DFT results

Crystal & Method & DOS near E$_F$ (about ±0.2 eV) [states/eV per atom] & Average Fermi velocity [10⁵ m/s] & Polarization-averaged intraband plasma energy [eV] & Bulk resistivity × MFP, directional mean [10⁻¹⁶ Ω m²] \\
\hline
L12 ScPd$_3$ & r2SCAN meta-GGA & 0.552 & 4.219 & 4.896 & 11.87 \\